At the r²SCAN with HSE06 band edges level, C on O's site in delafossite AgAlO2 in R-3m (in equilibrium with the phases into which the crystal would decompose) shows a formation energy ΔE_f with the Fermi level at the center of the bandgap of 9.60 eV.
According to r²SCAN with HSE06 band edges, S substituting for O in CaTe3O8 in C2/c (Wyckoff position 8f (0.1, 0.24, 0.12), at the chemical potential limit most favorable to the defect) (remark: further charges may be stable) has a formation energy ΔE_f with the Fermi level at the center of the bandgap of 4.93 eV.
At the r²SCAN+rVV10 with HSE06 band edges level, a Se vacancy in Mg4TeSe3 in R3m (3a site at x = 0, y = 0, z = 0.55, growth conditions giving the lowest defect formation energy) (remark: further charges may be stable) shows a formation energy ΔE_f with the Fermi level at the center of the bandgap of 1.71 eV.
According to r²SCAN with HSE06 band edges, La substituting for Sr in Ruddlesden–Popper Sr3Ti2O7 (Wyckoff site 4e at 0, 0, 0.18, growth conditions giving the lowest defect formation energy) (remark: Its formation energy is below zero at every Fermi level, so either the crystal takes up this defect in bulk, or a competing phase that would limit it isn't listed) has a formation energy ΔE_f with the Fermi level at the center of the bandgap of -1.93 eV.
At the r²SCAN+rVV10 with HSE06 band edges level, a Sn vacancy in CuAlSnSe4 in I-4 (under the most favorable growth conditions for the defect) (remark: further charges may be stable) shows a formation energy ΔE_f with the Fermi level at the center of the bandgap of 1.43 eV.
At the r²SCAN with HSE06 band edges level, Mg substituting for Y in M'-type yttrium orthotantalate (under the most favorable growth conditions for the defect) shows a formation energy ΔE_f with the Fermi level at the center of the bandgap of 0.49 eV.
According to r²SCAN with HSE06 band edges, F substituting for O in lanthanum oxysulphate (La2O2(SO4)) in C2/c (Wyckoff position 8f (0.25, 0.49, 0.62), at the chemical potential limit most favorable to the defect) has a formation energy ΔE_f with the Fermi level at the center of the bandgap of 0.63 eV.
At the r²SCAN with HSE06 band edges level, a Ca self-interstitial in chromatite (calcium chromate(VI)) (under the most favorable growth conditions for the defect) (remark: further charges may be stable) shows a formation energy ΔE_f with the Fermi level at the center of the bandgap of 0.28 eV.
According to r²SCAN with HSE06 band edges, Sc vacancy in CaSc2O4 in Fd-3m (in the growth that favours it most) has a formation energy ΔE_f with the Fermi level at the center of the bandgap of 2.05 eV.
According to r²SCAN with HSE06 band edges, Zr substituting for La in La3CuSiS7 in P63 (under the most favorable growth conditions for the defect) (remark: further charges may be stable) has a formation energy ΔE_f with the Fermi level at the center of the bandgap of 0.72 eV.
According to r²SCAN+rVV10 with HSE06 band edges, Mg substituting for Cu in stannite Cu2HgSiTe4 (under the most favorable growth conditions for the defect) has a formation energy ΔE_f with the Fermi level at the center of the bandgap of 0.64 eV.
According to r²SCAN with HSE06 band edges, interstitial O in CuNb3O8 in P21/c (in the growth that favours it most) (remark: further charges may be stable) has a formation energy ΔE_f with the Fermi level at the center of the bandgap of 1.57 eV.
At the r²SCAN with HSE06 band edges level, Mg substituting for Al in CuAlTeSe in Cc (under the most favorable growth conditions for the defect) shows a formation energy ΔE_f with the Fermi level at the center of the bandgap of 0.19 eV.
According to r²SCAN with HSE06 band edges, Cr substituting for Zn in orthorhombic zinc germanium dinitride in Pna21 (in equilibrium with the host's decomposition products) has a formation energy ΔE_f with the Fermi level at the center of the bandgap of 1.32 eV.
According to r²SCAN with HSE06 band edges, Al substituting for Be in ZnBe3Se4 in P-43m (under the most favorable growth conditions for the defect) has a formation energy ΔE_f with the Fermi level at the center of the bandgap of 0.31 eV.
At the r²SCAN with HSE06 band edges level, a La self-interstitial in LaTa3O9 in C2/m (under the most favorable growth conditions for the defect) (remark: further charges may be stable; Its formation energy is below zero at every Fermi level, so either the crystal takes up this defect in bulk, or a competing phase that would limit it isn't listed) shows a formation energy ΔE_f with the Fermi level at the center of the bandgap of -6.47 eV.
According to r²SCAN with HSE06 band edges, an O self-interstitial in baddeleyite (zirconium(IV) oxide) (under the most favorable growth conditions for the defect) has a formation energy ΔE_f with the Fermi level at the center of the bandgap of 2.17 eV.
At the r²SCAN with HSE06 band edges level, As on Se's site in GeIrSe in P21 (site 2a at 0.15 0.75 0.62, in the growth that favours it most) shows a formation energy ΔE_f with the Fermi level at the center of the bandgap of 0.59 eV.
According to r²SCAN with HSE06 band edges, a S self-interstitial in tetragonal dialuminum trisulfide (under the most favorable growth conditions for the defect) (remark: further charges may be stable) has a formation energy ΔE_f with the Fermi level at the center of the bandgap of 2.41 eV.
At the r²SCAN with HSE06 band edges level, an O vacancy in erbium(III) phosphate (ErPO4) in I41/amd (under the most favorable growth conditions for the defect) (remark: further charges may be stable) shows a formation energy ΔE_f with the Fermi level at the center of the bandgap of 1.28 eV.
At the r²SCAN+rVV10 with HSE06 band edges level, interstitial Ca in SrCa2Te3 in Immm (in the growth that favours it most) (remark: further charges may be stable) shows a formation energy ΔE_f with the Fermi level at the center of the bandgap of 1.38 eV.
According to r²SCAN+rVV10 with HSE06 band edges, a Te vacancy in HgCdTe2 in Cm (2a site at x = 0.44, y = 0, z = 0.81, growth conditions giving the lowest defect formation energy) (remark: further charges may be stable) has a formation energy ΔE_f with the Fermi level at the center of the bandgap of 1.37 eV.
According to r²SCAN with HSE06 band edges, a Hf self-interstitial in antipolar orthorhombic hafnium(IV) oxide (under the most favorable growth conditions for the defect) (remark: further charges may be stable) has a formation energy ΔE_f with the Fermi level at the center of the bandgap of 2.67 eV.
At the r²SCAN with HSE06 band edges level, Mg substituting for Cu in Cu2HfSe3 in C2/m (Wyckoff position 4i (0.04, 0, 0.16), at the chemical potential limit that most favours the defect) shows a formation energy ΔE_f with the Fermi level at the center of the bandgap of 1.10 eV.